{"formula": "CsGaC9Te2", "sg": "Fmmm", "xc": "r2SCAN+rVV10", "cell volume (104 atoms) [Å³]": 1958}
{"formula": "LaGe3", "sg": "Pm-3m", "xc": "r2SCAN", "unit cell volume [Å³]": 87.50, "number of formula units Z": 1}
{"formula": "potassium iron arsenide (KFe2As2)", "sg": "I4/mmm, tetragonal", "xc": "MACE-MPA-0 (machine-learned potential)", "unit-cell volume (10 atoms) [Å³]": 199.6, "volume per atom [Å³]": 19.96}
{"formula": "In2ZnSSe3", "sg": "P1, triclinic", "xc": "HSE06", "conventional cell volume [Å³]": 188.7, "number of formula units Z": 1}